Simulation summary

Q: What does HSE06 give for Al2BiAcO6 (Imm2)?
A: The cell volume is 226.0 Å³ and the number of formula units Z is 2.

Task: estimate the r²SCAN result for Zr2ZnC (Cmcm).
Answer: volume of the conventional unit cell 261.8 Å³, number of atoms in the cell 16 and volume per atom 16.36 Å³

Task: estimate the rev-vdW-DF2 result for Y3C (Immm).
Answer: volume of the unit cell (Z = 2) 199.8 Å³

Task: estimate the SCAN+rVV10 result for NaIrS2 (R-3m).
Answer: volume of the unit cell (hexagonal axes, 12 atoms) 206.9 Å³

Q: What does PBEsol give for Ta2Nb3WC4 (Pm)?
A: The conventional cell volume is 124.0 Å³ and the number of formula units Z is 1.

Task: estimate the r²SCAN result for Ca2HfTiO6 (P21/c).
Answer: unit-cell volume 238.4 Å³ and number of formula units Z 2

Q: What does PBEsol give for Zr2SeS (Aem2)?
A: The unit cell volume is 591.3 Å³ and the number of atoms in the cell is 32.

Task: estimate the PET-OMAD-S (machine-learned potential) result for Mo5V3 (Im-3m).
Answer: cell volume (Z = 2) 230.0 Å³ and volume per atom 14.37 Å³

Task: estimate the r²SCAN result for Pd2NbHf3 (P4/mmm).
Answer: conventional cell volume (6 atoms) 112.0 Å³

Task: estimate the r²SCAN result for Mg6CoGe2H7 (P-3m1).
Answer: unit-cell volume (16 atoms) 197.4 Å³ and volume per atom 12.34 Å³

Q: What does r²SCAN give for TiCuN2 (Pnma)?
A: The unit-cell volume is 173.6 Å³ and the number of formula units Z is 4.

Task: estimate the PBEsol result for PbNi3Ca8 (Pm).
Answer: volume of the unit cell 357.6 Å³ and number of atoms in the cell 12

Task: estimate the HSE06 result for ZnGeN3H7S2 (R3).
Answer: unit-cell volume (hexagonal axes, 126 atoms) 2541 Å³

Task: estimate the r²SCAN result for Ga3Nb3Ti2 (I4/m).
Answer: unit cell volume (Z = 4) 529.6 Å³ and volume per atom 16.55 Å³

Q: What does r²SCAN give for W5Ta6Ti (Amm2)?
A: The unit cell volume (24 atoms) is 405.6 Å³ and the volume per atom is 16.90 Å³.

Task: estimate the PET-OMat-S (machine-learned potential) result for orthorhombic PdSi.
Answer: cell volume 120.4 Å³, number of formula units Z 4 and volume per atom 15.05 Å³

Q: What does PBE give for B2 RuTi?
A: The unit cell volume (Z = 1) is 29.26 Å³.

Q: What does vdW-DF-cx give for SnCo (Pm-3m)?
A: The unit-cell volume (2 atoms) is 30.10 Å³.

Task: estimate the r²SCAN result for Co2O3 (Cmcm) (remark: not the ground state).
Answer: unit cell volume (20 atoms) 170.0 Å³

Q: What does MS1 give for Pd2MnSc (P4/mmm)?
A: The cell volume V (4 atoms) is 63.76 Å³.

Q: What does PBE give for HfFe6Ge6 (P6/mmm)?
A: The cell volume V is 178.9 Å³ and the number of atoms in the cell is 13.

Task: estimate the PET-MAD-S 1.6 (machine-learned potential) result for Ga2NP (P3m1).
Answer: volume of the unit cell 248.4 Å³, number of atoms in the cell 16 and volume per atom 15.53 Å³

Task: estimate the PBEsol result for Fe2B (C2/m).
Answer: unit cell volume (12 atoms) 105.6 Å³

Q: What does r2SCAN+rVV10 give for Li11NaP4 (P3m1)?
A: The cell volume is 244.2 Å³ and the number of formula units Z is 1.